Calculated properties

According to r²SCAN+rVV10, amorphous Ge39Te32Se29 (remark: a learned potential made the glass) has a clamped-ion relative permittivity of 11.4 and an ε(0) of 18.3.

At the r²SCAN+rVV10 level, a-Se37S35Ge28 (remark: a learned potential made the glass) shows a clamped-ion relative permittivity of 5.14 and an ε(0) of 6.89.

At the r²SCAN+rVV10 level, amorphous Hf53Mg47 oxide (remark: a learned potential made the glass) shows a clamped-ion relative permittivity of 3.80 and an ε(0) of 18.2.

According to r²SCAN+rVV10, a-Si0.52Al0.48OxNy (N/(N+O) = 0.16) (remark: a learned potential made the glass) has a clamped-ion relative permittivity of 2.76 and an ε(0) of 7.06.

At the r²SCAN+rVV10 level, amorphous Ta69Si23Al8 oxide (remark: a learned potential made the glass) shows a clamped-ion relative permittivity of 3.52 and an ε(0) of 12.5.

According to r²SCAN+rVV10, a-Si0.87Al0.13OxNy (N/(N+O) = 0.76) (remark: a learned potential made the glass) has a clamped-ion relative permittivity of 3.72 and an ε(0) of 7.99.

According to r²SCAN+rVV10, a-SiO2-Ga2O3-ZnO-WO3 (28.7 mol% ZnO, 21.8 mol% WO3 and 14.9 mol% Ga2O3, balance SiO2) (remark: a learned potential made the glass) has a clamped-ion relative permittivity of 3.03 and an ε(0) of 8.35.

According to r²SCAN+rVV10, a-Al2O3-SiO2-P2O5-Li2O (36.4 mol% Al2O3, 11.6 mol% P2O5 and 7 mol% Li2O, balance SiO2) (remark: a learned potential made the glass) has a clamped-ion relative permittivity of 2.44 and an ε(0) of 6.19.

At the r²SCAN+rVV10 level, a-ZrO2-Ta2O5-Nb2O5 (19 mol% Ta2O5 and 7.6 mol% Nb2O5, balance ZrO2) (remark: a learned potential made the glass) shows a clamped-ion relative permittivity of 4.62 and an ε(0) of 22.5.

According to r²SCAN+rVV10, a-SiO2-B2O3-GeO2-SrO (16.3 mol% B2O3, 14 mol% GeO2 and 9.3 mol% SrO, balance SiO2) (remark: a learned potential made the glass) has a clamped-ion relative permittivity of 2.29 and an ε(0) of 4.93.

At the r²SCAN+rVV10 level, a-Se55Sb25Ge10S10 (remark: a learned potential made the glass) shows a clamped-ion relative permittivity of 8.62 and an ε(0) of 19.1.

According to r²SCAN+rVV10, amorphous Zn65Ge25Ga10 oxide (remark: a learned potential made the glass) has a clamped-ion relative permittivity of 3.68 and an ε(0) of 11.3.

At the r²SCAN+rVV10 level, a-HfO2-SiO2-Y2O3-La2O3 (27.4 mol% SiO2, 10.9 mol% Y2O3 and 3.4 mol% La2O3, balance HfO2) (remark: a learned potential made the glass) shows a clamped-ion relative permittivity of 3.78 and an ε(0) of 16.2.

According to r²SCAN+rVV10, a-Sn0.63Zn0.26In0.11O1.685 (remark: a learned potential made the glass) has a clamped-ion relative permittivity of 4.34 and an ε(0) of 15.6.

According to r²SCAN+rVV10, a-SiO2-B2O3-Al2O3 (24.1 mol% B2O3 and 21.9 mol% Al2O3, balance SiO2) (remark: a learned potential made the glass) has a clamped-ion relative permittivity of 2.29 and an ε(0) of 4.75.

At the r²SCAN+rVV10 level, a-ZrO2-Al2O3-HfO2 (19.8 mol% Al2O3 and 12 mol% HfO2, balance ZrO2) (remark: a learned potential made the glass) shows a clamped-ion relative permittivity of 4.17 and an ε(0) of 18.6.

At the r²SCAN+rVV10 level, a-Nb2O5-Bi2O3-La2O3-ZnO (24.6 mol% ZnO, 21.1 mol% Bi2O3 and 13.2 mol% La2O3, balance Nb2O5) (remark: a learned potential made the glass) shows a clamped-ion relative permittivity of 4.74 and an ε(0) of 32.2.

According to r²SCAN+rVV10, a-Zr0.55Ti0.25Hf0.2O2 (remark: a learned potential made the glass) has a clamped-ion relative permittivity of 4.90 and an ε(0) of 24.2.

At the r²SCAN+rVV10 level, amorphous Zr39Ti35Si26 oxide (remark: a learned potential made the glass) shows a clamped-ion relative permittivity of 4.12 and an ε(0) of 17.1.

According to r²SCAN+rVV10, amorphous Si73La27 oxide (remark: a learned potential made the glass) has a clamped-ion relative permittivity of 2.74 and an ε(0) of 8.82.

According to r²SCAN+rVV10, a-Hf0.5Al0.39Si0.11OxNy (N/(N+O) = 0.13) (remark: a learned potential made the glass) has a clamped-ion relative permittivity of 3.84 and an ε(0) of 14.5.

According to r²SCAN+rVV10, a-Si0.65Al0.3B0.05OxNy (N/(N+O) = 0.56) (remark: a learned potential made the glass) has a clamped-ion relative permittivity of 3.43 and an ε(0) of 7.71.

According to r²SCAN+rVV10, a-In2O3-Ga2O3-ZrO2 (34.9 mol% In2O3 and 23.8 mol% Ga2O3, balance ZrO2) (remark: a learned potential made the glass) has a clamped-ion relative permittivity of 4.16 and an ε(0) of 16.9.

According to r²SCAN+rVV10, a-As39Se31Ge30 (remark: a learned potential made the glass) has a clamped-ion relative permittivity of 11.8 and an ε(0) of 18.2.